Formula; Space group; Theory; Remark; Result
Ga2Al2B2As5P; C2; PET-OMAD-S (machine-learned potential); -; "unit-cell volume 456.8 Å³; number of formula units Z 2"
AlP; P4/nmm; r2SCAN+rVV10; -; "unit-cell volume (4 atoms) 83.32 Å³; volume per atom 20.83 Å³"
Li4CaP2; Cmmm; r2SCAN+D3(BJ); -; unit-cell volume (Z = 2) 242.4 Å³
Sr4V2O21Se6; Fdd2; PBE; -; unit-cell volume (264 atoms) 4253 Å³
YSe2F; Pmmm; r2SCAN+rVV10; -; unit-cell volume (8 atoms) 179.4 Å³
GaSc2YO; Cmcm; HSE06; -; "unit-cell volume 363.6 Å³; number of formula units Z 4; volume per atom 18.18 Å³"
ZnMgTe2; R3m; MACE-MPA-0 (machine-learned potential); -; "unit-cell volume (hexagonal axes) 386.7 Å³; number of formula units Z 3"
NdEuON; P4/mmm; r2SCAN; -; "unit-cell volume 66.00 Å³; number of atoms in the cell 4"
montroydite (HgO); Pnma; r2SCAN+D3(BJ); -; "unit-cell volume (Z = 4) 129.8 Å³; volume per atom 16.22 Å³"
Cu3TiZr2; P4/mmm; EAM (force field); -; "unit-cell volume 93.89 Å³; number of formula units Z 1"
Ga2GeO5; P6/m; r2SCAN; -; "unit-cell volume 664.8 Å³; number of atoms in the cell 48"
TlCu7; Fm-3m; r2SCAN-L; -; unit-cell volume (Z = 4) 426.2 Å³
Zn4PbSe5; I4/mmm; PBEsol; -; "unit-cell volume 412.2 Å³; number of atoms in the cell 20"
Ti4W5; P-3m1; HSE06; -; "unit-cell volume (Z = 1) 143.9 Å³; volume per atom 15.99 Å³"
Mg2CdSc6Zn3; Cmmm; HSE06; -; unit-cell volume (Z = 2) 498.9 Å³
Y6Sb2PTe3; C2/m; r2SCAN+rVV10; -; unit-cell volume (Z = 2) 676.8 Å³
RhNi5Cu6; P2/m; r2SCAN; doubtful; unit-cell volume (Z = 1) 135.4 Å³
Ru2Sc2AsP; P-6; MACE-MPA-0 (machine-learned potential); -; "unit-cell volume 284.8 Å³; number of formula units Z 3"
KIBr2Cl2; I4cm; r2SCAN+rVV10; -; unit-cell volume (24 atoms) 794.9 Å³
W2In3Se7; P-6; r2SCAN; -; unit-cell volume (Z = 2) 648.7 Å³
ordered BeSe0.25S0.75; P-43m; PBE; -; unit-cell volume (8 atoms) 121.5 Å³
Ti3Te2; I4/mmm; HSE06+D3(BJ); -; unit-cell volume (10 atoms) 195.7 Å³
GaCoFeRu; P-42m; r2SCAN; -; "unit-cell volume 199.6 Å³; number of atoms in the cell 16; volume per atom 12.47 Å³"
ZrHfO4; P21/m; PET-MAD-S 1.6+D3(BJ) (machine-learned potential); -; "unit-cell volume 139.3 Å³; number of formula units Z 2"